Cu3AgZn2Si2S8 in P1
functional: HSE
conventional cell volume (16 atoms): 302.9 Å³

Al2S3 in R-3c
functional: SevenNet-l3i5 (machine-learned potential)
conventional cell volume (hexagonal axes, Z = 6): 526.2 Å³

Li2Ni3CoO8 in Cm
functional: r2SCAN+U
conventional cell volume: 259.0 Å³
number of atoms in the cell: 28
volume per atom: 9.250 Å³

Mo2Co in I4/mcm
functional: rVV10
conventional cell volume: 172.4 Å³
number of atoms in the cell: 12

SrCdSSe in R3m
functional: B1WC
conventional cell volume (hexagonal axes, 12 atoms): 291.1 Å³

Li7Nb12O24 in P-1
functional: MACE-MPA-0 (machine-learned potential)
conventional cell volume: 496.9 Å³
number of atoms in the cell: 43
volume per atom: 11.56 Å³

Nd2Si3O9 in P63/mcm
functional: r²SCAN
conventional cell volume (Z = 2): 401.8 Å³

CuPt-ordered Ga2PAs in R3m
functional: GGA-PBE
conventional cell volume (hexagonal axes): 271.3 Å³
number of atoms in the cell: 12